Simulation summary

| crystal | symmetry | functional | net magnetic moment μ [μB per atom] |
|---|---|---|---|
| FeCu3Ni3 | I4mm, tetragonal | LDA | 0.43 |